Simulation summary

Crystal; Space group; System; Theory; Result; experiment
Co8 Fe1; I4/mmm; -2% strain applied along the [100] axis; PBEsol+DMFT; electronic heat capacity coefficient γ 99.36 mJ/(mol K²); -
Fe7 Hf1 Zr1; C2/m; 2:2 superlattice; PBEsol+DMFT; electronic heat capacity coefficient γ 132.84 mJ/(mol K²); -
Ir2 Mn1 Y2; Immm; -; r2SCAN; "energy above hull 0.0 meV/atom; cohesive energy 5.93 eV/atom; states at Fermi level 0.64 per eV per atom; unenhanced Sommerfeld coefficient 7.55 mJ/(mol K²); density 10.1 g/cm³; formation energy with spin-orbit coupling -0.783 eV/atom"; -
A15 Nb3Si; Pm-3n; -; PBEsol+DMFT; electronic heat capacity coefficient γ 13.076 mJ/(mol K²); Sommerfeld coefficient = 24 mJ/(mol K²) (A15)
ZnGa8; I4/mmm; -; r2SCAN; "energy above hull 149 meV/atom; cohesive energy 2.54 eV/atom; states at Fermi level 0.37 per eV per atom; unenhanced Sommerfeld coefficient 7.74 mJ/(mol K²); density 6.44 g/cm³"; -
In3 Mg3 Ni2 Pt1; P-62m; -; r2SCAN; "energy above hull 101 meV/atom; cohesive energy 3.34 eV/atom; states at Fermi level 0.36 per eV per atom; unenhanced Sommerfeld coefficient 7.65 mJ/(mol K²); density 7.80 g/cm³; formation energy with spin-orbit coupling -0.296 eV/atom"; -
Ba2 Co1 F6; P-1; -; r²SCAN+U; "vibrational entropy (50 K) 27.0 J/(mol K); vibrational entropy (100 K) 86.4 J/(mol K); vibrational entropy (200 K) 193.5 J/(mol K); vibrational entropy (298 K) 270.0 J/(mol K); vibrational entropy (600 K) 418.5 J/(mol K); vibrational entropy (1000 K) 531.9 J/(mol K)"; -
C4 Co3 Nb1; Pm-3m; -; PBEsol+DMFT; electronic heat capacity coefficient γ 8.256 mJ/(mol K²); -
Co1 Pt2 W1; Cmcm; P = 6 GPa; PBEsol+DMFT; electronic heat capacity coefficient γ 15.600 mJ/(mol K²); -
Ge4 Hf1 Ni2 Zr1; P4mm; -; r2SCAN; "energy above hull 69 meV/atom; cohesive energy 5.16 eV/atom; states at Fermi level 0.55 per eV per atom; unenhanced Sommerfeld coefficient 10.32 mJ/(mol K²); density 8.81 g/cm³; formation energy with spin-orbit coupling -0.552 eV/atom"; -
Ni7Si2P5; Pbcn; -; r2SCAN; "energy above hull 51 meV/atom; cohesive energy 4.64 eV/atom; states at Fermi level 0.32 per eV per atom; unenhanced Sommerfeld coefficient 10.6 mJ/(mol K²); density 6.03 g/cm³"; -
Ni7 Rh3; C2/m; -; PBEsol+DMFT; electronic heat capacity coefficient γ 85.90 mJ/(mol K²); -
Ca1 Mg2 O7 Ti2; Cmc2_1; -; r2SCAN; "vibrational entropy (50 K) 6 J/(mol K); vibrational entropy (100 K) 35 J/(mol K); vibrational entropy (200 K) 120 J/(mol K); vibrational entropy (298 K) 202 J/(mol K); vibrational entropy (600 K) 380 J/(mol K); vibrational entropy (1000 K) 526 J/(mol K)"; -
Pt1 Sr1 Zn2; Pnma; -; r2SCAN; "energy above hull 0.0 meV/atom; cohesive energy 3.24 eV/atom; states at Fermi level 0.35 per eV per atom; unenhanced Sommerfeld coefficient 3.32 mJ/(mol K²); density 8.41 g/cm³; formation energy with spin-orbit coupling -0.620 eV/atom"; -
Cd2 Hg1 Se4 Zn1; P-4m2; -; PBEsol; "lowest optical phonon at the zone centre (negative if imaginary) 21.04 cm⁻¹; mean linear thermal expansion coefficient at 300 K 4.251 10⁻⁶/K; mean Grüneisen parameter at 300 K 0.471; heat capacity at constant pressure at 300 K 192.64 J/(mol K); entropy at 298.15 K 345.76 J/(mol K)"; -
Ca1 Sr2 Te3; P-3m1; -; r²SCAN+rVV10; "isochoric heat capacity (50 K) 75.0 J/(mol K); isochoric heat capacity (100 K) 121.8 J/(mol K); isochoric heat capacity (200 K) 141.6 J/(mol K); isochoric heat capacity (298 K) 145.8 J/(mol K); isochoric heat capacity (600 K) 148.8 J/(mol K); isochoric heat capacity (1000 K) 149.4 J/(mol K)"; -
Al8 Pt1 Y2; P4/mmm; -; r2SCAN; "energy above hull 42 meV/atom; cohesive energy 4.47 eV/atom; states at Fermi level 0.27 per eV per atom; unenhanced Sommerfeld coefficient 7.0 mJ/(mol K²); density 4.78 g/cm³; formation energy with spin-orbit coupling -0.592 eV/atom"; -
Mn2 N1 Pd1; R-3m; -; r2SCAN; "energy above hull 71 meV/atom; cohesive energy 4.33 eV/atom; states at Fermi level 0.28 per eV per atom; unenhanced Sommerfeld coefficient 2.60 mJ/(mol K²); density 7.83 g/cm³"; -
Ge1 O8 Si3; Cmmm; -; PET-OMAD-S (machine-learned potential); "lowest optical phonon at the zone centre (negative if imaginary) 185.1 cm⁻¹; mean linear thermal expansion coefficient at 300 K 4.568 10⁻⁶/K; mean Grüneisen parameter at 300 K 1.187; heat capacity at constant pressure at 300 K 181.1 J/(mol K); entropy at 298.15 K 116.38 J/(mol K)"; -
Ba1 Cr1 S3; Cm; -; r2SCAN; "energy above hull 91 meV/atom; cohesive energy 4.32 eV/atom; states at Fermi level 0.62 per eV per atom; unenhanced Sommerfeld coefficient 7.35 mJ/(mol K²); density 4.25 g/cm³"; -
double perovskite Ba2MnWO6; -; -; r²SCAN+U; "isochoric heat capacity (50 K) 49 J/(mol K); isochoric heat capacity (100 K) 109 J/(mol K); isochoric heat capacity (200 K) 174 J/(mol K); isochoric heat capacity (298 K) 205 J/(mol K); isochoric heat capacity (600 K) 236 J/(mol K); isochoric heat capacity (1000 K) 244 J/(mol K)"; -
Co1 In1 O6 Te1; P312; -; r²SCAN+U; "isochoric heat capacity (50 K) 16.2 J/(mol K); isochoric heat capacity (100 K) 53.1 J/(mol K); isochoric heat capacity (200 K) 117.0 J/(mol K); isochoric heat capacity (298 K) 157.5 J/(mol K); isochoric heat capacity (600 K) 203.4 J/(mol K); isochoric heat capacity (1000 K) 216.0 J/(mol K)"; -
C1 Cr2; I4/mcm; -; PBEsol+DMFT; electronic heat capacity coefficient γ 7.656 mJ/(mol K²); -
H2 Mn3 O16 P4 Sr2; P2_1/c; -; r²SCAN+U; "isochoric heat capacity (50 K) 86 J/(mol K); isochoric heat capacity (100 K) 208 J/(mol K); isochoric heat capacity (200 K) 348 J/(mol K); isochoric heat capacity (298 K) 435 J/(mol K); isochoric heat capacity (600 K) 567 J/(mol K); isochoric heat capacity (1000 K) 624 J/(mol K)"; -